DFT results

Within r2SCAN, Ca₃Ge₄Zn₄ in Immm is found to have an unscreened intraband plasma energy of 3.43 eV, a lowest bare plasma energy over all polarisations of 1.42 eV, a position of the lowest plasmon resonance of 13.75 eV, an α_s (opaque sample) of 53 %, a luminous transmittance T_lum for a 10 nm thin film of 22 % and a bandwidth of hyperbolic dispersion of 0.28 eV.